DFT results

We ran r2SCAN+rVV10 on amorphous SiN:H (51 at.% Si, 38 at.% N and 11 at.% H, 2.671 g/cm3) (remark: a learned potential made the glass) and found that its Young's modulus is 179.874 GPa, its mean bond length is 1.910 Å, its formation energy is -0.602 eV/atom and its pressure is -0.716 GPa. When amorphous C95B5 at 2.369 g/cm³ is calculated with r2SCAN+rVV10 (remark: a learned potential made the glass), the Young's modulus is 334 GPa, the mean coordination is 3.17, the mean bond length is 1.460 Å, the formation energy is 0.571 eV/atom and the pressure is -0.38 GPa. We ran r2SCAN+rVV10 on amorphous SiB7.222N2.889 (2.456 g/cm3) (remark: a learned potential made the glass) and found that its Young's modulus is 259 GPa, its mean coordination is 4.37, its mean bond length is 1.718 Å, its formation energy is -0.303 eV/atom and its pressure is 0.23 GPa. When amorphous C:H (53 at.% C and 47 at.% H, 2.086 g/cm3) is calculated with r2SCAN+rVV10 (remark: a learned potential made the glass), the Young's modulus is 223.401 GPa, the mean coordination is 3.671, the mean bond length is 1.501 Å, the formation energy is 0.133 eV/atom and the pressure is 16.450 GPa.